We ran r2SCAN+rVV10 on Al2HfTe5 in P21/m and found that its unit cell volume is 1555 Å³, its number of formula units Z is 6 and its volume per atom is 32.39 Å³.